Computed values

| Formula | Space group | Theory | Average partial charge on barium by Bader partitioning [e] | Average partial charge on calcium by Bader partitioning [e] | Average partial charge on palladium by Bader partitioning [e] | Average partial charge on bismuth by Bader partitioning [e] |
|---|---|---|---|---|---|---|
| Ba$_2$CaPd$_4$Bi$_3$ | P$\bar{4}$m2 | r2SCAN+rVV10 | 1.26 | 1.32 | -0.76 | -0.26 |